Calculated properties

Zr₆Cr₃Ir₂Pt (Cmmm) by DFT (PBEsol) (remark: doubtful: it relaxed to a cell whose proportions differ from the given one's by over 8%; another spin order may be lower) => magnetic moment per formula unit 2.20 μB
Sr2(CN2)F2 (Cmce) by r2SCAN+rVV10 => magnetic moment per formula unit 0.00 μB